Nb$_4$V$_2$Cu$_3$Au (Amm2, No. 38) by r2SCAN => mean distance from Cu to its 14 nearest neighbours 2.870 Å